Computed values

Compound; Space group; Method; Result
Nb3Au; Pm-3n; vdW-DF3-opt2; "unit-cell volume (8 atoms) 140.8 Å³; volume per atom 17.60 Å³"
MgZrRu4; F-43m; MACE-MPA-0 (machine-learned potential); "unit-cell volume 390.0 Å³; number of formula units Z 4; volume per atom 16.25 Å³"
InAl5N4As2; R3; vdW-DF3-opt2; "unit-cell volume (hexagonal axes) 575.0 Å³; number of formula units Z 3; volume per atom 15.97 Å³"
Sr2HfTaO6; P4/mmm, No. 123; DFT (PBE); unit-cell volume (10 atoms) 138.4 Å³
Pt4Zn3Ga; I4/mmm; r2SCAN meta-GGA; unit-cell volume (16 atoms) 228.3 Å³
Cs2CdSn; Cmcm, No. 63; r2SCAN meta-GGA; unit-cell volume (Z = 4) 749.0 Å³
W2Ni2AgAu; Imma, No. 74; r2SCAN meta-GGA; "unit-cell volume 349.5 Å³; number of atoms in the cell 24"
MgHg3S4; I-42m, No. 121; r2SCAN+rVV10; "unit-cell volume 396.0 Å³; number of atoms in the cell 16"
hcp Mg; P63/mmc; RPBE; unit-cell volume (2 atoms) 47.14 Å³
LiYRhP; F-43m; TM; unit-cell volume (Z = 4) 243.9 Å³
Zr2GeO6; P-3m1, No. 164; DFT (PBE); "unit-cell volume 95.53 Å³; number of atoms in the cell 9"
SnGe; P63/mmc, No. 194; r2SCAN meta-GGA; "unit-cell volume 96.41 Å³; number of formula units Z 2; volume per atom 24.10 Å³"
ZrSi2; P6222, No. 180; DFT-LDA; unit-cell volume (Z = 3) 143.8 Å³
suredaite (PbSnS3); -; r2SCAN+rVV10; "unit-cell volume 474.8 Å³; number of formula units Z 4"
Sc2Ru6B; Fm-3m, No. 225; r2SCAN meta-GGA; "unit-cell volume 511.4 Å³; number of atoms in the cell 36; volume per atom 14.21 Å³"
Bi4Te4SeS; P2/m, No. 10; SCAN+rVV10; "unit-cell volume 320.8 Å³; number of formula units Z 1"
Ba4BiAs; Cmcm, No. 63; rev-vdW-DF2; unit-cell volume (Z = 4) 1027 Å³
Sr2HfNbS6; P4/mmm, No. 123; MACE-MPA-0 (machine-learned potential); "unit-cell volume 240.3 Å³; number of formula units Z 1"
Li5TiP3; C2/c, No. 15; PET-OMat-S (machine-learned potential); "unit-cell volume (36 atoms) 596.5 Å³; volume per atom 16.57 Å³"
KRh2As2; I4/mmm; r2SCAN+rVV10; "unit-cell volume (10 atoms) 209.4 Å³; volume per atom 20.94 Å³"
CsK2Sb; Fm-3m, No. 225; MS2; unit-cell volume (16 atoms) 643.1 Å³
Cu4Ni2Sn3Sb3; R32, No. 155; WC; "unit-cell volume (hexagonal axes) 650.5 Å³; number of formula units Z 3; volume per atom 18.07 Å³"
HfZr3O8; P-42m, No. 111; DFT (PBE); "unit-cell volume 137.9 Å³; number of formula units Z 1; volume per atom 11.49 Å³"
Hf3NiPt2; C2/c; r2SCAN meta-GGA; "unit-cell volume 427.7 Å³; number of formula units Z 4"